Simulation summary

Ba2MnPt4Sb3 in P-4m2 was studied in r²SCAN, where its enthalpy of formation equals -0.87 eV per atom.
SrCdHf2O6 in Cmcm was studied in r²SCAN, where its enthalpy of formation equals -3.21 eV per atom.
Within r²SCAN, CsK2FeH6 in I4/mmm is found to have an enthalpy of formation of -0.17 eV per atom.
Ag2CaSiS4 in Pmn21 was studied in PET-OMAD-S (machine-learned potential), where its enthalpy of formation equals -0.83 eV per atom.
Pd2VAl in P4/mmm was studied in r²SCAN, where its enthalpy of formation equals -0.58 eV per atom.
SrCoO2F in Pna21 was studied in r2SCAN+U, where its enthalpy of formation equals -2.44 eV per atom.
Within r2SCAN+U, MnTi2GeO6 in R3 is found to have an enthalpy of formation of -2.56 eV per atom.
ordered Ga0.2Al0.8N in P63mc was studied in r²SCAN, where its enthalpy of formation equals -1.43 eV per atom.
Within r²SCAN, Ga2AlN3 in Imm2 is found to have an enthalpy of formation of -0.96 eV per atom.
Within r²SCAN, Cs2Ru(NO)Cl5·2H2O in P21/c is found to have an enthalpy of formation of -1.24 eV per atom.
Within r²SCAN, Ni6Sn2Si in P-62m is found to have an enthalpy of formation of -0.23 eV per atom.
Within r2SCAN+rVV10, LiCu in P4/nmm is found to have an enthalpy of formation of 0.05 eV per atom.
Ba5Pt2GaO11 in Pnma was studied in r²SCAN, where its enthalpy of formation equals -2.15 eV per atom.
Hf2TiSiC4 in P3m1 was studied in optB88-vdW, where its enthalpy of formation equals -0.31 eV per atom.
Sc4N in C2/c was studied in r²SCAN, where its enthalpy of formation equals -0.78 eV per atom.
C12H8Br2AuN4 in P-1 was studied in PET-OMat-S (machine-learned potential) (remark: doubtful: it includes the strain energy of another functional's geometry), where its enthalpy of formation equals 0.01 eV per atom.
Within r2SCAN+rVV10, UHfTe4 in P2/m is found to have an enthalpy of formation of -0.93 eV per atom.
ordered Ta0.5Nb2.5Pt in P-4m2 was studied in r²SCAN, where its enthalpy of formation equals -0.46 eV per atom.
Within r²SCAN, TaCo2Ni in R-3m is found to have an enthalpy of formation of -0.19 eV per atom.
BaCdPF in P4/nmm was studied in r²SCAN, where its enthalpy of formation equals -2.05 eV per atom.
Ca2Pt2In in Immm was studied in PET-OMat-S (machine-learned potential), where its enthalpy of formation equals -0.88 eV per atom.
Cu2Ni3S4 in P-43m was studied in r2SCAN+rVV10, where its enthalpy of formation equals -0.29 eV per atom.
YInO2S in P4mm was studied in optB88-vdW, where its enthalpy of formation equals -2.53 eV per atom.
Cu3MgFe2O8 in R-3m was studied in r2SCAN+U, where its enthalpy of formation equals -1.34 eV per atom.
KTl2Pa3S8 in R3m was studied in r2SCAN+rVV10, where its enthalpy of formation equals -1.48 eV per atom.
ordered Cu2Ga0.5Al0.5 in C2/m was studied in r²SCAN, where its enthalpy of formation equals -0.14 eV per atom.
Within r²SCAN, AuGe15Te8Se8 in P1 is found to have an enthalpy of formation of -0.08 eV per atom.
SrAg2InSe4 in I-42m was studied in r2SCAN+rVV10, where its enthalpy of formation equals -0.85 eV per atom.
Within r²SCAN, Sc6GeTe3Se2 in C2/m is found to have an enthalpy of formation of -1.47 eV per atom.
Within HSE, Au3NbS3Se in R3m is found to have an enthalpy of formation of -0.43 eV per atom.
Mg2Ni3Ge in P63/mmc was studied in r²SCAN, where its enthalpy of formation equals -0.35 eV per atom.
YLuInSc3Pd6 in Imm2 was studied in GGA-PBEsol, where its enthalpy of formation equals -0.84 eV per atom.